{"compound": "Zr3Rh2PdZn3", "space_group": "P-62m", "method": "r2SCAN meta-GGA", "SC gap [meV]": 0.53, "relative spread of the superconducting gap [%]": 32, "London penetration depth λL [nm]": 74, "coherence length [nm]": 81, "electronic specific heat coefficient γ including electron-phonon enhancement [mJ/(K² mol of formula units)]": 24, "DOS at EF summed over both spin channels [per eV per atom]": 0.66}
{"compound": "Rb2HgBe2Br6", "space_group": "P-1", "method": "r2SCAN+rVV10", "formation energy from the elements [eV atom⁻¹]": -1.3}
{"compound": "LaPdZn2Al", "space_group": "Imm2", "method": "PET-OMat-S (machine-learned potential)", "frequency of the lowest Γ-point optical mode (negative values denote imaginary frequencies) [cm⁻¹]": 76.32}
{"compound": "La3BiO4Cl4", "space_group": "Amm2", "method": "r2SCAN shifted to the HSE06 gap", "direct-transition absorption onset at α = 1 × 10⁴ cm⁻¹ [eV]": 5.16, "computed blueshift of the absorption onset from the bandgap [eV]": 0.12, "direct-transition absorption onset at α = 10 × 10⁴ cm⁻¹ [eV]": 5.51, "linear absorption coefficient (direct transitions, 589 nm) [per μm]": 0.00, "ideal solar cell efficiency for a 0.5 μm thick absorber with direct absorption only [%]": 0.0}
{"compound": "rhombohedral Ba3Nb2O8(01-15) with a hexagonal terbium(0001) overlayer, coincidence cell 2", "method": "r2SCAN+rVV10 with HSE06 band edges", "remark": "this method failed a lab check: a barrier's change between two metals on one substrate; 4f levels left out", "n-type Schottky barrier [eV]": 1.06, "p-type Schottky barrier [eV]": 5.13}
{"compound": "Cr2(SO4)3", "space_group": "R-3", "system": "(0001) surface, ending in CrO3 over 3 O, from the bulk band edges", "method": "HSE06 hybrid DFT", "surface electron affinity χ [eV]": 4.5}
{"compound": "TiTaMoIr", "space_group": "F-43m", "method": "r2SCAN meta-GGA", "nearest-neighbour Ta–Ir distance [Å]": 2.73, "nearest-neighbour Ta–Mo distance [Å]": 2.73, "nearest-neighbour Ti–Mo distance [Å]": 2.73}
{"compound": "Rb2HgO2", "space_group": "I4/mmm", "method": "r2SCAN shifted to the HSE06 gap", "refractive index in the long-wavelength limit": 1.79, "electronic part of the relative permittivity (εel)": 3.19, "refractive index n (λ = 589 nm)": 1.83, "long-wavelength birefringence": 0.328, "optical birefringence at 589 nm": 0.378, "Abbe number Vd": 23}
{"compound": "SrFe3(PO4)3", "space_group": "Imma", "method": "r2SCAN+U", "Neel temperature [K]": 28, "magnetic transition temperature (MFA) [K]": 75, "paramagnetic Curie–Weiss temperature [K]": -119, "total magnon bandwidth W_mag [meV]": 9.6, "maximum spin wave speed c_max [km s⁻¹]": 0.76, "velocity of the slowest spin waves [km s⁻¹]": 0.49}
{"compound": "Ca4N2HI", "space_group": "R-3m", "method": "optB88-vdW", "remark": "without LO-TO splitting", "highest-frequency Γ mode without LO–TO splitting [cm⁻¹]": 803}
{"compound": "ordered Sn0.8Ge0.2Te", "space_group": "I4", "system": "(100) facet, 9.8-Å-thick slab", "method": "DFT-LDA", "computed minimum direct energy gap [eV]": 0.838}
{"compound": "RbBaMnS4", "space_group": "P2_1/m", "method": "r2SCAN with spin–orbit coupling", "spin contribution to the magnetization [T]": 0.12}
{"compound": "CaPtP", "space_group": "P6_3/mmc", "method": "MS-B86bl", "V/N [Å3/atom]": 20}
{"compound": "MgPd3Ga2", "space_group": "P4/mmm", "method": "r2SCAN meta-GGA", "4d-projected local density of states at the Fermi level per eV per palladium atom": 0.23, "4s-projected local density of states at the Fermi level per eV per gallium atom": 0.10, "4p-projected local density of states at the Fermi level per eV per gallium atom": 0.30}
{"compound": "BaHfGe2O7", "space_group": "C2", "system": "at 600 K", "method": "r2SCAN meta-GGA", "frequency at 50% cumulative lattice thermal conductivity for 100 nm grains [cm⁻¹]": 73, "frequency at 90% cumulative lattice thermal conductivity for 100 nm grains [cm⁻¹]": 256}
{"compound": "TiO2", "space_group": "I41/amd", "system": "Cl migration by the interstitial mechanism, anatase, charge -1", "method": "r2SCAN meta-GGA", "migration barrier in the (0 0 1) plane [eV]": 0.61, "upper-bound estimate of the three-dimensional migration energy barrier [eV]": 0.72}